Au4CuPd5 (space group P4/mmm, No. 123)
functional: r2SCAN
unscreened plasma energy of free electrons: 6.36 eV
least unscreened plasma energy over polarisations: 5.69 eV
plasmonic quality −ε1/ε2 at 633 nm: 0.47
sunlight absorbed by an opaque piece: 34 %
daylight through a 10 nm film: 29 %
width of hyperbolic range: 0.00 eV

In3NiMg6 (space group Pnnm, No. 58)
functional: r2SCAN
unscreened plasma energy of free electrons: 4.80 eV
least unscreened plasma energy over polarisations: 4.26 eV
lowest plasmon: 11.59 eV
plasmonic quality −ε1/ε2 at 633 nm: 0.85
sunlight absorbed by an opaque piece: 22 %
daylight through a 10 nm film: 16 %

VCu3Zn2 (space group P4/mmm)
functional: r2SCAN
unscreened plasma energy of free electrons: 5.52 eV
least unscreened plasma energy over polarisations: 3.67 eV
lowest plasmon: 13.04 eV
plasmonic quality −ε1/ε2 at 633 nm: 0.44
sunlight absorbed by an opaque piece: 31 %
daylight through a 10 nm film: 24 %

Nb2Ge (space group Pnma, No. 62)
functional: r2SCAN
unscreened plasma energy of free electrons: 3.29 eV
least unscreened plasma energy over polarisations: 2.80 eV
lowest plasmon: 20.02 eV
sunlight absorbed by an opaque piece: 42 %
daylight through a 10 nm film: 20 %
width of hyperbolic range: 0.00 eV